Calculated properties

When the magnesium cadmium manganese telluride MgCd₂MnTe₄ (Pmm2) is calculated with r2SCAN+rVV10, the hole mass along the b-axis is 0.68 m₀, the c-axis hole effective mass is 0.96 m₀ and the m_h* along a is 2.2 m₀.
When In3NpCl6 (P21/c) is calculated with r2SCAN+U, the Np magnetic moment is 3.70 Bohr magnetons.
We ran DFT (PBEsol) on the scandium ruthenium nitride Sc₁₅RuN₁₆ (Im-3m) and found that its DOS near E_F (about ±0.4 eV) is 0.201 states/eV per atom, its spin polarization near the Fermi level is -20.86 % and its maximum local spin moment is 0.506 Bohr magnetons.
We ran DFT (r2SCAN) on CdPt3O6 (Cmmm) and found that its elastic stiffness constant C44 is 43.0 GPa, its elastic stiffness constant C55 is 57.4 GPa and its elastic stiffness constant C66 is 120 GPa.
We ran r2SCAN+rVV10 on C₂H₈Cl₂MnN₄O₂ (Iba2) and found that its electron effective mass m* is 34.00 m₀.
When UO3 (C2/c) is calculated with G0W0 with spin-orbit coupling, the calculated electronic band gap is 3.79 eV. In the lab, UO3 (phase not stated) shows a band gap of 2.3 eV.
We ran rVV10 on the titanium fluoride TiF (R-3m) (P = 3 GPa) and found that its cell volume per atom is 12.8 Å^3/atom.
When CsAuSe3 (C2/c) is calculated with r2SCAN+rVV10, the phonon free energy at 50 K is 17 meV/atom, the phonon free energy at 100 K is 8 meV/atom, the phonon free energy at 200 K is -26 meV/atom, the phonon free energy at 298 K is -71 meV/atom, the phonon free energy at 600 K is -252 meV/atom and the phonon free energy at 1000 K is -554 meV/atom.
When the barium nickel niobium oxide Ba₃NiNb₂O₉ (P-3m1) (300 K) is calculated with r2SCAN+U, the cubic anharmonicity of the forces at classical thermal amplitudes as a percentage of the harmonic term is 14, the percent of heat-carrying phonon scattering due to four-phonon processes is 6 and the tunnelling contribution as a percentage of thermal conductivity is 9.
When Tl₃Cd₂SbO₆ (C2/m) is calculated with r2SCAN with spin–orbit coupling, the spin-orbit-induced spin splitting in the valence band is 0.00 meV, the spin-splitting parameter α of the valence band is 0.00 eV Å, the spin-splitting energy ΔE (CB) is 0.00 meV and the spin-splitting coefficient α for conduction electrons is 0.00 eV Å.
When Fe2OsAl (Imma) is calculated with r2SCAN with spin-orbit coupling in second variation, the μ_orb of the most magnetic atom (r2SCAN) is 0.092 Bohr magnetons.
We ran r2SCAN+rVV10 on C₁₃H₂₃N₃O₃ (P1) and found that its hole effective mass m_h* at 7° from [100] is 4.4 m₀, its valence-band hole effective mass at an angle of 15° to c is 9.8 m₀ and its hole effective mass at 15° from the normal to the ac plane is 27 m₀.
When the (30-31) surface of vanadium molybdenum nitride VMo₃N₄ (P6₃mc) is calculated with DFT (r2SCAN), the surface energy σ is 2.39 J/m2.
We ran hybrid DFT (HSE06) on the rubidium sodium manganese bromide Rb₂NaMnBr₆ (Fm-3m) and found that its calculated spin-resolved band gap (one channel) is 4.54 eV.
We ran r2SCAN+rVV10 on the barium nickel bismuth arsenide BaNiBiAs (P4/nmm) and found that its DOS at E_F is 0.81 per eV per atom.
When AcMg4In2 (R-3m) is calculated with DFT (r2SCAN), the EFG V_zz (Ac) is -2.33 ×10²¹ V/m², the asymmetry parameter η of the Ac EFG tensor is 0.00, the EFG V_zz (In) is 3.53 ×10²¹ V/m², the asymmetry parameter η of the In EFG tensor is 0.00, the In quadrupolar coupling constant C_Q (absolute value) is 65.8 MHz and the maximum indium nuclear quadrupole resonance (NQR) frequency is 11.0 MHz.